Calculated properties

[Stillinger-Weber (force field)] Hg4S3Te (P-4m2): unit cell volume = 216.0 Å³, number of formula units Z = 1
[vdW-DF] SiH3Cl (Cmc21): unit cell volume (Z = 4) = 340.2 Å³, volume per atom = 17.01 Å³
[PET-OMat-S (machine-learned potential)] TlGaPAs (Pmm2): unit cell volume = 104.2 Å³, number of atoms in the cell = 4, volume per atom = 26.06 Å³
[r2SCAN] CePtGa3 (I4mm): unit cell volume (Z = 2) = 196.2 Å³
[HSE06+D3] AgZrIO6 (P312): unit cell volume = 124.3 Å³, number of atoms in the cell = 9, volume per atom = 13.81 Å³
[MACE-MPA-0+D3(BJ) (machine-learned potential)] Y2OS2 (Cmc21): unit cell volume (20 atoms) = 383.6 Å³
[PBEsol] PdAgSn4 (P4/mmm): unit cell volume = 141.3 Å³, number of atoms in the cell = 6, volume per atom = 23.55 Å³
[PBEsol] GeH4 (Cmcm): unit cell volume (20 atoms) = 158.6 Å³
[r2SCAN] CaMg3Zn4 (Pmma): unit cell volume (Z = 2) = 311.5 Å³
[r2SCAN] MgNiPdIn (F-43m): unit cell volume = 248.8 Å³, number of formula units Z = 4
[HSE06+D3] Zn5Zr2Se4Cl10 (P2): unit cell volume = 1022 Å³, number of atoms in the cell = 42
[PBEsol] WMo2Ge6 (Immm): unit cell volume = 267.5 Å³, number of atoms in the cell = 18